First-principles data

- orthorhombic La4Ni3O10 [Cmce]: DFT-PBE (remark: in its own antiferromagnetic order) magnetic moment 0.00 μB/formula unit
- cubic KTaO3: r2SCANh magnetic moment 0.00 μB/formula unit
- L12 TiCo3 [Pm-3m]: DFT-r2SCAN magnetic moment 2.83 μB/formula unit
- Ni9SiTe2 [P-4m2]: DFT-r2SCAN (remark: the magnetic order is undecided) magnetic moment 3.56 μB/formula unit
- Gd2Hg [I4/mmm]: DFT-r2SCAN magnetic moment 16.1 μB/formula unit
- Ti3Sn8TaO16 [C222]: r2SCAN+U magnetic moment 0.00 μB/formula unit
- L12 NbRh3: r2SCAN+rVV10 magnetic moment 0.00 μB/formula unit
- MoO3 [I41/a]: DFT-r2SCAN magnetic moment 0.00 μB/formula unit
- Ta2AlC MAX phase [P63/mmc]: DFT-r2SCAN magnetic moment 0.00 μB/formula unit
- MoCo5Si4 [P4/mmm]: rev-vdW-DF2 (remark: another spin order may be lower) magnetic moment 2.10 μB/formula unit
- NaYbP2S6 [P-1]: DFT-PBEsol magnetic moment 0.93 μB/formula unit
- Mo2Al3B10 [P6/mmm]: DFT-PBEsol magnetic moment 0.00 μB/formula unit
- Cs2SiSe3 [C2/m]: r2SCAN+rVV10 magnetic moment 0.00 μB/formula unit
- Mn2B2Ge [Cmmm]: BLYP (remark: another spin order may be lower) magnetic moment 1.39 μB/formula unit
- NaBaAlF6 [F-43m]: DFT-r2SCAN magnetic moment 0.00 μB/formula unit
- KInCl4 [I41/a]: DFT-r2SCAN magnetic moment 0.00 μB/formula unit
- Hg3GeP2Se2 [P-4m2]: DFT-r2SCAN magnetic moment 0.00 μB/formula unit
- Fe7Co [P4/mmm]: PBEsol+SOC magnetic moment 17.86 μB/formula unit
- LaPd3B [Pm-3m]: DFT-r2SCAN magnetic moment 0.00 μB/formula unit
- Ag2In2TeS3 [C2]: r2SCAN+rVV10 magnetic moment 0.00 μB/formula unit
- GaCl2F [Immm]: r2SCAN+rVV10 magnetic moment 0.00 μB/formula unit
- Ir3CuBe4 [Im-3m]: DFT-r2SCAN magnetic moment 0.00 μB/formula unit
- Na3PtO4 [I4/m]: DFT-r2SCAN magnetic moment 0.00 μB/formula unit
- Au2CoSn [P4/mmm]: DFT-r2SCAN (remark: another spin order may be lower) magnetic moment 1.94 μB/formula unit